Calculated properties

r2SCAN+rVV10 gives SrBi2Se4 [R-3m, #166] (evaluated at temperature T = 600 K) a frequency at which the normalised accumulated lattice thermal conductivity for 100 nm crystallites reaches 50% of 39 1/cm and a frequency at which the normalised accumulated lattice thermal conductivity for 100 nm crystallites reaches 90% of 119 1/cm.
DFT (r2SCAN) predicts that Ca3BiO3Cl3 [Pnma, #62] (evaluated at temperature T = 300 K) has a frequency at which the normalised accumulated lattice thermal conductivity for 100 nm crystallites reaches 50% of 61 1/cm and a frequency at which the normalised accumulated lattice thermal conductivity for 100 nm crystallites reaches 90% of 382 1/cm.
DFT (r2SCAN) gives La2ScSbO7 [Imma, #74] (evaluated at temperature T = 600 K) a frequency at which the normalised accumulated lattice thermal conductivity for 100 nm crystallites reaches 50% of 75 1/cm and a frequency at which the normalised accumulated lattice thermal conductivity for 100 nm crystallites reaches 90% of 347 1/cm.
r2SCAN+U predicts that BiCrTiO6 [P4_2nm, #102] (evaluated at temperature T = 300 K) has a frequency at which the normalised accumulated lattice thermal conductivity for 100 nm crystallites reaches 50% of 91 1/cm and a frequency at which the normalised accumulated lattice thermal conductivity for 100 nm crystallites reaches 90% of 269 1/cm.
DFT (r2SCAN) gives BeAs2 [P2_1/c, #14] (evaluated at temperature T = 600 K) a frequency at which the normalised accumulated lattice thermal conductivity for 100 nm crystallites reaches 50% of 80 1/cm and a frequency at which the normalised accumulated lattice thermal conductivity for 100 nm crystallites reaches 90% of 168 1/cm.
r2SCAN+U predicts that BiCo2BP2O10 [P2_1/m, #11] (evaluated at temperature T = 300 K) has a frequency at which the normalised accumulated lattice thermal conductivity for 100 nm crystallites reaches 50% of 64 1/cm and a frequency at which the normalised accumulated lattice thermal conductivity for 100 nm crystallites reaches 90% of 246 1/cm.
r2SCAN+rVV10 gives AgAlTeSe [I2_12_12_1, #24] (evaluated at temperature T = 300 K) a frequency at which the normalised accumulated lattice thermal conductivity for 100 nm crystallites reaches 50% of 36 1/cm and a frequency at which the normalised accumulated lattice thermal conductivity for 100 nm crystallites reaches 90% of 132 1/cm.
r2SCAN+U predicts that InSnMoO6 [P42nm] (at 300 K) has a frequency at which the normalised accumulated lattice thermal conductivity for 100 nm crystallites reaches 50% of 103 1/cm and a frequency at which the normalised accumulated lattice thermal conductivity for 100 nm crystallites reaches 90% of 226 1/cm.
DFT (r2SCAN) predicts that YP5O14 [C2/c, #15] (evaluated at temperature T = 600 K) has a frequency at which the normalised accumulated lattice thermal conductivity for 100 nm crystallites reaches 50% of 47 1/cm and a frequency at which the normalised accumulated lattice thermal conductivity for 100 nm crystallites reaches 90% of 440 1/cm.
r2SCAN+rVV10 gives InS [C2/m, #12] (evaluated at temperature T = 600 K) a frequency at which the normalised accumulated lattice thermal conductivity for 100 nm crystallites reaches 50% of 56 1/cm and a frequency at which the normalised accumulated lattice thermal conductivity for 100 nm crystallites reaches 90% of 114 1/cm.
DFT (r2SCAN) predicts that Sr2GeAsN [P2_1/m, #11] (evaluated at temperature T = 600 K) has a frequency at which the normalised accumulated lattice thermal conductivity for 100 nm crystallites reaches 50% of 55 1/cm and a frequency at which the normalised accumulated lattice thermal conductivity for 100 nm crystallites reaches 90% of 147 1/cm.
r2SCAN+rVV10 predicts that BaGeS2 [P2_1/c, #14] (evaluated at temperature T = 600 K) has a frequency at which the normalised accumulated lattice thermal conductivity for 100 nm crystallites reaches 50% of 46 1/cm and a frequency at which the normalised accumulated lattice thermal conductivity for 100 nm crystallites reaches 90% of 175 1/cm.
r2SCAN+rVV10 gives Cu3Mg(OH)6Cl2 [P-3m1] (at 300 K) a frequency at which the normalised accumulated lattice thermal conductivity for 100 nm crystallites reaches 50% of 75 1/cm and a frequency at which the normalised accumulated lattice thermal conductivity for 100 nm crystallites reaches 90% of 191 1/cm.
DFT (r2SCAN) predicts that Au2Ga2Se3S [C2, #5] (evaluated at temperature T = 300 K) has a frequency at which the normalised accumulated lattice thermal conductivity for 100 nm crystallites reaches 50% of 26 1/cm and a frequency at which the normalised accumulated lattice thermal conductivity for 100 nm crystallites reaches 90% of 114 1/cm.
r2SCAN+rVV10 predicts that MnGeSe4 [P2/m, #10] (evaluated at temperature T = 300 K) has a frequency at which the normalised accumulated lattice thermal conductivity for 100 nm crystallites reaches 50% of 70 1/cm and a frequency at which the normalised accumulated lattice thermal conductivity for 100 nm crystallites reaches 90% of 126 1/cm.
DFT (r2SCAN) predicts that MoMn2P12 [C2/c, #15] (evaluated at temperature T = 600 K) has a frequency at which the normalised accumulated lattice thermal conductivity for 100 nm crystallites reaches 50% of 137 1/cm and a frequency at which the normalised accumulated lattice thermal conductivity for 100 nm crystallites reaches 90% of 237 1/cm.
r2SCAN+U gives MgFeScO4 [Imma, #74] (evaluated at temperature T = 600 K) a frequency at which the normalised accumulated lattice thermal conductivity for 100 nm crystallites reaches 50% of 116 1/cm and a frequency at which the normalised accumulated lattice thermal conductivity for 100 nm crystallites reaches 90% of 287 1/cm.
DFT (r2SCAN) gives high-pressure orthorhombic FeP4 (evaluated at temperature T = 600 K) a frequency at which the normalised accumulated lattice thermal conductivity for 100 nm crystallites reaches 50% of 163 1/cm and a frequency at which the normalised accumulated lattice thermal conductivity for 100 nm crystallites reaches 90% of 268 1/cm.
DFT (r2SCAN) predicts that Nd2S3 [Pnma] (at 300 K) has a frequency at which the normalised accumulated lattice thermal conductivity for 100 nm crystallites reaches 50% of 63 1/cm and a frequency at which the normalised accumulated lattice thermal conductivity for 100 nm crystallites reaches 90% of 135 1/cm.
DFT (r2SCAN) predicts that ZnGaON [Pmc2_1, #26] (evaluated at temperature T = 300 K) has a frequency at which the normalised accumulated lattice thermal conductivity for 100 nm crystallites reaches 50% of 107 1/cm and a frequency at which the normalised accumulated lattice thermal conductivity for 100 nm crystallites reaches 90% of 213 1/cm.
r2SCAN+U gives Mn2Ta2O7 [C2/m, #12] (evaluated at temperature T = 300 K) a frequency at which the normalised accumulated lattice thermal conductivity for 100 nm crystallites reaches 50% of 62 1/cm and a frequency at which the normalised accumulated lattice thermal conductivity for 100 nm crystallites reaches 90% of 355 1/cm.
DFT (r2SCAN) gives CaZnGe2N4 [I-4, #82] (evaluated at temperature T = 600 K) a frequency at which the normalised accumulated lattice thermal conductivity for 100 nm crystallites reaches 50% of 83 1/cm and a frequency at which the normalised accumulated lattice thermal conductivity for 100 nm crystallites reaches 90% of 225 1/cm.
DFT (r2SCAN) predicts that BaHf4(PO4)6 [R-3] (at 300 K) has a frequency at which the normalised accumulated lattice thermal conductivity for 100 nm crystallites reaches 50% of 60 1/cm and a frequency at which the normalised accumulated lattice thermal conductivity for 100 nm crystallites reaches 90% of 221 1/cm.
r2SCAN+U gives LiCrP2O7 [P21] (at 600 K) a frequency at which the normalised accumulated lattice thermal conductivity for 100 nm crystallites reaches 50% of 72 1/cm and a frequency at which the normalised accumulated lattice thermal conductivity for 100 nm crystallites reaches 90% of 229 1/cm.
r2SCAN+rVV10 predicts that SrCaAs2 [P-62m, #189] (evaluated at temperature T = 600 K) has a frequency at which the normalised accumulated lattice thermal conductivity for 100 nm crystallites reaches 50% of 58 1/cm and a frequency at which the normalised accumulated lattice thermal conductivity for 100 nm crystallites reaches 90% of 109 1/cm.
DFT (r2SCAN) gives K2Ta4O11 [R-3c, #167] (evaluated at temperature T = 300 K) a frequency at which the normalised accumulated lattice thermal conductivity for 100 nm crystallites reaches 50% of 92 1/cm and a frequency at which the normalised accumulated lattice thermal conductivity for 100 nm crystallites reaches 90% of 366 1/cm.
r2SCAN+U predicts that Tl2Nb6VCl18 [R-3, #148] (evaluated at temperature T = 300 K) has a frequency at which the normalised accumulated lattice thermal conductivity for 100 nm crystallites reaches 50% of 72 1/cm and a frequency at which the normalised accumulated lattice thermal conductivity for 100 nm crystallites reaches 90% of 225 1/cm.
DFT (r2SCAN) predicts that HgAu2F8 [P4/mcc, #124] (evaluated at temperature T = 300 K) has a frequency at which the normalised accumulated lattice thermal conductivity for 100 nm crystallites reaches 50% of 34 1/cm and a frequency at which the normalised accumulated lattice thermal conductivity for 100 nm crystallites reaches 90% of 165 1/cm.
r2SCAN+U predicts that CoTi2O2(PO4)2 [P2_1/c, #14] (evaluated at temperature T = 300 K) has a frequency at which the normalised accumulated lattice thermal conductivity for 100 nm crystallites reaches 50% of 87 1/cm and a frequency at which the normalised accumulated lattice thermal conductivity for 100 nm crystallites reaches 90% of 314 1/cm.
DFT (r2SCAN) predicts that monoclinic CuNb2O6 [P21/c] (at 600 K) has a frequency at which the normalised accumulated lattice thermal conductivity for 100 nm crystallites reaches 50% of 71 1/cm and a frequency at which the normalised accumulated lattice thermal conductivity for 100 nm crystallites reaches 90% of 306 1/cm.
r2SCAN+rVV10 predicts that MnInAlSe4 [I-4, #82] (evaluated at temperature T = 600 K) has a frequency at which the normalised accumulated lattice thermal conductivity for 100 nm crystallites reaches 50% of 39 1/cm and a frequency at which the normalised accumulated lattice thermal conductivity for 100 nm crystallites reaches 90% of 80 1/cm.
DFT (r2SCAN) predicts that Ni7PtSi8 [P-1, #2] (evaluated at temperature T = 300 K) has a frequency at which the normalised accumulated lattice thermal conductivity for 100 nm crystallites reaches 50% of 67 1/cm and a frequency at which the normalised accumulated lattice thermal conductivity for 100 nm crystallites reaches 90% of 145 1/cm.